crystal  theory  result
TaC on a 2.5 nm/0.5 nm HfO2/SiO2 gate dielectric (3 O-plane N, 4 contact-plane Re)  GGA-PBE  interfacial work of separation 6.07 J/m²
TiC on 1.8 nm HfO2 and 0.74 nm SiO2, cap plane with 1 Al, oxygen plane with 2 N, contact plane with 4 Hf  GGA-PBEsol  interfacial work of separation 8.02 J/m²
Y3Si5 on Si, La first, 1/3 Ga in plane 1, doped to 2.5 × 10²⁰ cm⁻³  GGA-PBEsol  interfacial work of separation 2.40 J/m²; depth of the Fermi level in the slab's own bands 0.00 eV